Calculated properties

Q: What does HSE12s give for Ga<sub>2</sub>LiSc<sub>2</sub> (P4/mbm)?
A: The cell volume (Z = 2) is 194.6 Å³.

Q: What does r²SCAN give for Pd4Co3NiGe4 (I-42m)?
A: The cell volume (Z = 2) is 323.9 Å³ and the volume per atom is 13.50 Å³.